We ran r2SCAN and r2SCAN+rVV10 on Ba2ZrSe4 [I4/mmm] and found that its electronic dielectric constant is 7.63, its ionic part of the relative permittivity is 41.5, its n is 2.76, its n_max − n_min is 0.218, its below-bandgap Fresnel reflectance is 0.219 and its αe is 35.9 Å³ per formula unit.
We ran DFT (r2SCAN) on Bi6MgO8(SO4)2 [C2, No. 5] and found that its mean atomic volume is 14.6 Å^3/atom.